Computed values

anticotunnite Li$_{2}$O by hybrid DFT (HSE06) → calculated direct gap E$_{g}$,dir 7.542 eV
MgHgS2 (space group Cm) by PBE0 → calculated direct gap E$_{g}$,dir 3.111 eV
LaPtBiO$_{6}$ (space group P312) by PBEsol+U → calculated direct gap E$_{g}$,dir 1.682 eV
SrTi$_{3}$O$_{7}$ (space group P2$_{1}$/m), +1% [100] uniaxial strain by evGW0@r²SCAN → calculated direct gap E$_{g}$,dir 5.199 eV
AlBiO$_{3}$ (space group C2/m), ε$_{biax}$ = +1% in the (001) plane by DFT-PBEsol → calculated direct gap E$_{g}$,dir 2.902 eV
W2SSe3 (space group P3m1) by DD-r²SCANH → calculated direct gap E$_{g}$,dir 1.717 eV
BaSrB$_{2}$Se$_{5}$ (space group P1), using the BaSrB$_{2}$S$_{5}$ cell parameters by r²SCAN+D4 → calculated direct gap E$_{g}$,dir 2.158 eV
In$_{3}$AlP$_{3}$As (space group Cm) by PBE0 → calculated direct gap E$_{g}$,dir 2.337 eV
NaMgBN2 (space group I-4m2) by DD-RSH-CAM → calculated direct gap E$_{g}$,dir 5.642 eV
Sr$_{4}$GeTe$_{5}$ (space group I4/mmm), using the Sr$_{4}$SnTe$_{5}$ cell parameters by sX-LDA → calculated direct gap E$_{g}$,dir 1.475 eV
BaSBr (space group Immm) by MS1 → calculated direct gap E$_{g}$,dir 3.043 eV
SrCF (space group C2/m), -3% biaxial strain in the (001) plane by evGW0@r²SCAN → calculated direct gap E$_{g}$,dir 6.927 eV